r2SCAN+rVV10 gives UAsN in P4/nmm (remark: the magnetic order is undecided) a total magnetic moment of 1.78 μB/formula unit.
MS-B86bl predicts that CeTeF in P4/nmm, tetragonal (remark: another spin order may be lower) has a total magnetic moment of 1.00 μB/formula unit.
DFT (PBEsol) gives NiAuPd3Ag in P-6m2, hexagonal (remark: another spin order may be lower) a magnetic moment of 1.09 μB/formula unit.
rMGGAC gives Y2CoNi4Sn3 in P-4m2, tetragonal (remark: doubtful; another spin order may be lower) a total magnetic moment per formula unit of 2.06 μB.
r2SCAN+rVV10 predicts that BiTe2 in P4/nmm has a total magnetic moment of 0.00 μB per formula unit.
DFT (r2SCAN) gives Ac6AsS5 in P4/mmm a net magnetic moment of 0.00 μB per formula unit.
DFT (r2SCAN) gives CuCrTe2 in R3m, rhombohedral (remark: the magnetic order is undecided) a net moment per formula unit of 3.05 μB.
optB86b-vdW gives LiBi2 in I4/mmm, tetragonal a magnetic moment per formula unit of 0.00 μB.
r2SCAN+rVV10 predicts that ZnGa4As4S in R3m has a magnetic moment of 0.00 μB/formula unit.
PBE+U predicts that PbTi2VO7 in P21/m, monoclinic (remark: another spin order may be lower) has a net magnetic moment per f.u. of 1.00 μB.
r2SCAN+rVV10 predicts that KMgI3 in P63/m has a magnetic moment of 0.00 μB per formula unit.
r2SCAN+rVV10 predicts that CsSnBi in Imm2 has a total spin moment of 0.00 μB/formula unit.
PBE0 predicts that MgGa2GeO6 in R3 has a net magnetic moment per f.u. of 0.00 μB.
DFT (r2SCAN) gives Ni3Al2Ge in Cmcm, orthorhombic a magnetic moment per formula unit of 0.00 μB.
DFT (PBE) gives MgTiN2 in P2/c, monoclinic a total spin moment of 0.00 μB/formula unit.
DFT (r2SCAN) predicts that MnFeCoSn in Pmmm (remark: another spin order may be lower) has a magnetic moment of 7.70 μB/formula unit.
DFT (PBE) predicts that ThMgSb in I4/mmm has a total spin moment per formula unit of 0.00 μB.
DFT (PBE) gives Ca3Au5 in P-62m, hexagonal a net moment per formula unit of 0.00 μB.
hybrid DFT (HSE06) gives TlSO2Cl in P21, monoclinic a magnetic moment of 0.00 μB/formula unit.
r2SCAN+U gives FeMo2O7 in P21/c a magnetic moment per formula unit of 0.00 μB.
DFT (r2SCAN) gives NaBiGa2O6 in R3 a net magnetic moment of 0.00 μB/formula unit.
DFT (r2SCAN) gives Ag3GaSiO5 in P-4, tetragonal a total magnetic moment of 0.00 μB/formula unit.
DFT (r2SCAN) predicts that Mn3Ni7 in C2/m (remark: the magnetic order is undecided) has a total spin moment of 15.59 μB/formula unit.
DFT (PBE) gives SrHgPb in P63mc, hexagonal a magnetic moment per formula unit of 0.00 μB.
SCAN predicts that Sc2O3 in R-3c has a net magnetic moment of 0.00 μB per formula unit.
PBE0 gives KPbF3 in R3c, rhombohedral a magnetic moment per formula unit of 0.00 μB.
r2SCANh gives CeZr6O14 in Pmm2, orthorhombic a net magnetic moment per f.u. of 0.00 μB.
DFT (r2SCAN) predicts that Mg16Cr3S19 in R-3m, rhombohedral (remark: the magnetic order is undecided) has a M_tot of 0.00 μB per formula unit.
r2SCAN+rVV10 predicts that InSn2Te in P-3m1, trigonal has a total spin moment of 0.00 μB/formula unit.
r2SCAN+U gives Co2MnSiO6 in P2/c, monoclinic a total spin moment of 3.0 μB per formula unit.
optB86b-vdW predicts that TiTaSe in P4/nmm, tetragonal has a magnetic moment of 0.00 μB/formula unit.
DFT (r2SCAN) predicts that YNi3Si2 in P6/mmm, hexagonal has a net magnetic moment per f.u. of 0.77 μB.